DFT results

With r2SCAN meta-GGA, we obtain for CoFeAs (F4̄3m, #216) (remark: doubtful) a total spin moment of 1.30 μB per formula unit. Calculations on Cs₂Na₂IrO₄ (C2/m, #12) with r2SCAN meta-GGA yield a net magnetic moment of 0.00 μB per formula unit.